Computed values

We ran r²SCAN+U+rVV10 on Cs2InVI6 (C2/m) and found that its energy offset ΔE to the next same-spin valence band is 0.42 eV. When LiPbUCl6 (P-31c) is calculated with r²SCAN+U, the energy offset ΔE to the next same-spin valence band is 0.00 eV and the absolute energy difference between the majority- and minority-spin VBMs is 2.48 eV. When AuVSe2 (P63/mmc) is calculated with r²SCAN, the energy offset ΔE to the next same-spin valence band is 0.00 eV. We ran r²SCAN on EuGd2O4 (Fd-3m) and found that its energy offset ΔE to the next same-spin valence band is 0.00 eV.